DFT results

According to DFT-r2SCAN, the (0001) surface of rhombohedral La2Se3 (R-3c, no. 167) (9.8-Å-thick slab) has a surface ionization energy of 7.08 eV. At the r²SCAN+rVV10 with HSE06 band edges level, an indium-on-scandium antisite in rhombohedral Sc3In3ZrSe8 (R-3m, no. 166) shows a number of unpaired electrons in the 0 charge state of 0.00 and a number of unpaired electrons in the -1 charge state of 1. According to r²SCAN + SOC, hexagonal Cs3Mo2Br9 (P63/mmc, no. 194) has a magnetocrystalline anisotropy constant of 0.0090 MJ/m³. At the perturbation theory (r²SCAN) level, orthorhombic Ca2BiVO6 (Cmc21, no. 36) shows an ε∞ (AMSET input) of 3.9. At the DFT-HSE06 level, hydrogen in an interstitial position in tetragonal YOF shows an E(1+/1-) - E_VBM of 3.63 eV and an E_CBM - E(1+/1-) of 3.00 eV. At the optB86b-vdW level, monoclinic SbS2 (C2/m, no. 12) shows an interlayer sliding barrier of 3.19 meV Å⁻² and an interlayer sliding barrier (at the harder gap if there are two) of 3.19 meV Å⁻². At the r²SCAN+rVV10 with HSE06 band edges level, Pnma LaYO3(100) on Fm-3m NiO(100) shows a valence band offset ΔEv (positive if lower in the substrate) of -0.77 eV and a conduction band offset ΔEc (positive if lower in the substrate) of 0.96 eV. At the DFT-r2SCAN level, orthorhombic LaNi2Al5 (Immm, no. 71) shows an averaged La self-IFC of 90 N/m, an averaged Ni self-IFC of 148 N/m and an averaged Al self-IFC of 124 N/m. At the r²SCAN+rVV10 with HSE06 band edges level, monolayer MoSe2 on PtTe2 (remark: this method failed a lab check: a barrier's change between two contacts, against spectra) shows a Schottky barrier Φn of 0.628 eV and a Schottky barrier Φp of 1.18 eV. At the DFT-r2SCAN level, monoclinic Na3AlCr2S6 (C2/m, no. 12) shows a saturation magnetic polarisation Js of 0.33 T. According to DFT-HSE06, Ag5AuF8 (I-4) has a calculated E_gap of 1.69 eV. At the DFT-r2SCAN level, Sc2InC MAX phase shows a real permittivity ε′ at 633 nm of 0.28 and a dielectric loss factor ε″ at 633 nm wavelength of 12. According to DFT-r2SCAN, 1T-TiTe2 (P-3m1, no. 164) has an electron-phonon interaction constant λel-ph of 0.29, a partial λ of the lowest three phonon branches relative to λ_tot of 20 %, a superconducting critical temperature Tc of 0.00 K, a Tc^aniso of 0.00 K, a phonon-enhanced Sommerfeld coefficient of 3.6 mJ/(K² mol of formula units) and a N_↑(EF) + N_↓(EF) of 0.39 per eV per atom. At the a dielectric-dependent hybrid + SOC level, the K0.5Ag0.5Ta0.5Nb0.5O3/BiScO3 heterojunction, pseudomorphic on K0.5Ag0.5Ta0.5Nb0.5O3(001) shows a valence band offset ΔEv (positive if lower in the second layer) of -0.370 eV, a calculated energy gap of the first layer of 3.114 eV and a calculated energy gap of the second layer of 3.573 eV. According to r²SCAN+U, orthorhombic Na2InVF8 (Cmmm, no. 65) has a V atomic magnetic moment μ(V) of 1.50 μ_B. At the DFT-r2SCAN level, monoclinic AgCuNiO4 (P2/m, no. 10) (remark: the magnetic order is undecided) shows a site magnetic moment (max.) of 0.08 μ_B, a saturation magnetic polarisation Js of 0.01 T and an energy gain of the FM state over the most stable alternative spin configuration of 1 meV per magnetic atom. At the DFT-r2SCAN level, tetragonal TaNb2Tc3 (P4/mmm, no. 123) shows a mean interband ε″ (800–2500 nm) of 16. At the PET-OMAD-S (machine-learned potential) level, Li2MgZn (Fm-3m) shows a lowest q = 0 optical phonon frequency ν_opt (minus sign if imaginary) of 136.3 cm-1. According to SevenNet-0 (machine-learned potential), orthorhombic Ba4Pd4TeSe3 (Imm2, no. 44) has a bulk modulus B0 of 56 GPa. At the DFT-r2SCAN level, monoclinic La3InSn3 (C2/m, no. 12) shows a maximum ρλ over the transport axes of 50.3 ×10⁻¹⁶ Ω m². According to r²SCAN+rVV10, F-43m InP(110) deposited on Aea2 Si2CN4(100) has a W_sep of 0.99 J/m2, a shortest nearest-neighbor distance across the interface of 1.71 Å and an interface dipole potential of -0.92 eV. According to DFT-r2SCAN, monoclinic Ru2CuSn (P21/m, no. 11) (ISPIN = 1) has a volume of 15.4 Å^3/atom. According to r²SCAN+rVV10, tetragonal Ba4BiTe2Br (I4/mmm, no. 139) has an electric field gradient Vzz at Br of 0.056 ×10²¹ V/m², a ηQ(Br) of 0.00, an unsigned quadrupole coupling constant (QCC) of Br of 0.416 MHz and a maximum bromine nuclear quadrupole resonance (NQR) frequency of 0.208 MHz. At the DFT-r2SCAN level, the (110) surface of tetragonal La4Ag3Cu (P4/mmm, no. 123) (7.8-Å-thick slab) shows a mean NN distance of 3.137 Å, a film thickness (nucleus to nucleus) of 5.453 Å and a minimum interatomic distance of 2.924 Å.